First-principles data

Compound	Space group	Method	Result
nickel rhodium selenide NiRhSe$_{4}$	P2/m	r²SCAN+rVV10	ε$_{1}$ at 633 nm -2.9; imaginary relative permittivity (2nk) at 633 nm 22
N$_{2}$Si$_{2}$Sn (310) surface	Cmc2$_{1}$	r2SCAN	surface ionisation energy 5.05 eV